Within HSE, monoclinic manganese gold carbide Mn₂AuC (C2/m) is found to have a net magnetization of 1.72 Bohr magnetons per atom.